First-principles data

(Br3)(AsF6) [P-1, triclinic]
functional: r²SCAN+rVV10
hull distance: 0.0 meV/atom
crystal binding energy relative to isolated atoms: 2.83 eV/atom
density: 3.79 g/cm^3

tin(II) phosphate [P21/c, monoclinic]
functional: r²SCAN
hull distance: 0.0 meV/atom
crystal binding energy relative to isolated atoms: 5.01 eV/atom
density: 4.03 g/cm^3
E_form (SOC): -1.987 eV/atom
lab value: Sn3(PO4)2 (amorphous): density 3.823 g/cm³ (290 K)

C10H8I3InO2 [P-1, triclinic]
functional: r²SCAN+rVV10
hull distance: 225 meV/atom
crystal binding energy relative to isolated atoms: 4.72 eV/atom
density: 2.90 g/cm^3
E_form (SOC): -0.195 eV/atom

olivine iron silicon sulfide
functional: r²SCAN
hull distance: 37 meV/atom
crystal binding energy relative to isolated atoms: 4.29 eV/atom
density: 3.49 g/cm^3

K2CoF4 [C2/m]
functional: r²SCAN+U
hull distance: 0.0 meV/atom
density: 3.29 g/cm^3
lab value: K2CoF4 (I4/mmm): density 3.22 g/cm³

EuInF6 [Fm-3m, cubic]
functional: r²SCAN
hull distance: 68 meV/atom
crystal binding energy relative to isolated atoms: 4.56 eV/atom
density: 3.97 g/cm^3

K2ZnTiSe4 [I-4, tetragonal]
functional: r²SCAN+rVV10
hull distance: 71 meV/atom
crystal binding energy relative to isolated atoms: 3.63 eV/atom
density: 3.61 g/cm^3

AgRhMo2O8 [P-3m1, trigonal]
functional: r²SCAN
hull distance: 49 meV/atom
crystal binding energy relative to isolated atoms: 5.09 eV/atom
density: 4.93 g/cm^3

CsSc(SeO3)2 [Pnma, orthorhombic]
functional: r²SCAN
hull distance: 0.0 meV/atom
crystal binding energy relative to isolated atoms: 4.57 eV/atom
density: 4.12 g/cm^3

Tl6WO12 [R-3]
functional: r²SCAN
hull distance: 0.0 meV/atom
crystal binding energy relative to isolated atoms: 3.98 eV/atom
density: 10.27 g/cm^3
E_form (SOC): -1.073 eV/atom

LiZnH3 [P21/m]
functional: r²SCAN+rVV10
hull distance: 41 meV/atom
crystal binding energy relative to isolated atoms: 2.22 eV/atom
density: 2.55 g/cm^3

LiCuMn2O6 [Cm, monoclinic]
functional: r²SCAN+U
hull distance: 108 meV/atom
density: 3.81 g/cm^3

RbYI4 [C2/c, monoclinic]
functional: r²SCAN+rVV10
hull distance: 61 meV/atom
crystal binding energy relative to isolated atoms: 3.44 eV/atom
density: 3.42 g/cm^3
E_form (SOC): -1.591 eV/atom

C8H6Cd2I4N4 [P21/c, monoclinic]
functional: r²SCAN+rVV10
hull distance: 257 meV/atom
crystal binding energy relative to isolated atoms: 4.38 eV/atom
density: 3.79 g/cm^3
E_form (SOC): -0.074 eV/atom

K3Ag3ZnF8 [R-3m, rhombohedral]
functional: r²SCAN
hull distance: 63 meV/atom
crystal binding energy relative to isolated atoms: 3.45 eV/atom
density: 4.29 g/cm^3

Cs4H2ClF [Imma]
functional: r²SCAN+rVV10
hull distance: 43 meV/atom
crystal binding energy relative to isolated atoms: 2.67 eV/atom
density: 3.74 g/cm^3